Computed values

hexagonal AsCu5 in P-62m was studied in DFT (r2SCAN), where its resistivity times mean free path along worst axis equals 10.8 ×10⁻¹⁶ Ω m².
CaRhGe2 in Cmcm was studied in DFT (r2SCAN), where its resistivity times mean free path along worst axis equals 24.6 ×10⁻¹⁶ Ω m².
orthorhombic La3OSn in Cmmm was studied in r2SCAN+rVV10, where its resistivity times mean free path along worst axis equals 29.0 ×10⁻¹⁶ Ω m².
Fe2Ni3Ir2 in C2/m was studied in DFT (r2SCAN), where its resistivity times mean free path along worst axis equals 14.0 ×10⁻¹⁶ Ω m² and its spin polarisation of current equals 31 %.
Within DFT (r2SCAN), tetragonal Al3Mn2V in P4mm is found to have a resistivity times mean free path along worst axis of 94.2 ×10⁻¹⁶ Ω m² and a spin polarisation of current of -18 %.
tetragonal In8La2Pt in P4/mmm was studied in DFT (r2SCAN), where its resistivity times mean free path along worst axis equals 33.9 ×10⁻¹⁶ Ω m².
orthorhombic B3CoNb in Cmcm was studied in DFT (r2SCAN), where its resistivity times mean free path along worst axis equals 23.4 ×10⁻¹⁶ Ω m².
orthorhombic ordered MnGa0.5Al0.5 in Pmmm was studied in DFT (r2SCAN), where its resistivity times mean free path along worst axis equals 30.8 ×10⁻¹⁶ Ω m².
Within DFT (r2SCAN), tetragonal Mo3V5 in P4/mmm is found to have a resistivity times mean free path along worst axis of 9.01 ×10⁻¹⁶ Ω m².
rhombohedral N2ScTi in R-3m was studied in DFT (r2SCAN), where its resistivity times mean free path along worst axis equals 9.90 ×10⁻¹⁶ Ω m².
orthorhombic Al2BaSi2 in Pnma was studied in DFT (r2SCAN), where its resistivity times mean free path along worst axis equals 434 ×10⁻¹⁶ Ω m².
monoclinic CLa4Zn in C2/c was studied in DFT (r2SCAN), where its resistivity times mean free path along worst axis equals 42.6 ×10⁻¹⁶ Ω m² and its spin polarisation of current equals -11 %.
tetragonal GdZn12 in I4/mmm was studied in DFT (r2SCAN), where its resistivity times mean free path along worst axis equals 24.2 ×10⁻¹⁶ Ω m².
Within DFT (r2SCAN), orthorhombic AlRuTi in Cmcm is found to have a resistivity times mean free path along worst axis of 23.3 ×10⁻¹⁶ Ω m².
Within DFT (r2SCAN), monoclinic Bi2IrMg8 in C2/m is found to have a resistivity times mean free path along worst axis of 29.6 ×10⁻¹⁶ Ω m².
tetragonal HfSi2Ta2 in P4/mbm was studied in DFT (r2SCAN), where its resistivity times mean free path along worst axis equals 34.6 ×10⁻¹⁶ Ω m².
Within r2SCAN+rVV10, tetragonal GeLa4Te3 in I4/mmm is found to have a resistivity times mean free path along worst axis of 29.3 ×10⁻¹⁶ Ω m².
monoclinic AlGe4Ni2Sc4 in C2/m was studied in DFT (r2SCAN), where its resistivity times mean free path along worst axis equals 63.9 ×10⁻¹⁶ Ω m².
Within DFT (r2SCAN), V4Cr3Co in Pmmm is found to have a resistivity times mean free path along worst axis of 14.9 ×10⁻¹⁶ Ω m² and a spin polarisation of current of -23 %.
La2InSn9 in P4/mmm was studied in DFT (r2SCAN), where its resistivity times mean free path along worst axis equals 20.0 ×10⁻¹⁶ Ω m².
Within DFT (r2SCAN), YNiGa in Pnma is found to have a resistivity times mean free path along worst axis of 23.2 ×10⁻¹⁶ Ω m².
Within r2SCAN+rVV10, Ba3AlS5 in I4/mcm is found to have a resistivity times mean free path along worst axis of 57.3 ×10⁻¹⁶ Ω m² and a spin polarisation of current of -88 %.
Within DFT (r2SCAN), monoclinic Ga2SrZn3 in C2/m is found to have a resistivity times mean free path along worst axis of 23.7 ×10⁻¹⁶ Ω m².
Within DFT (r2SCAN), tetragonal AlMn4Nb3 in P4/mmm is found to have a resistivity times mean free path along worst axis of 209 ×10⁻¹⁶ Ω m².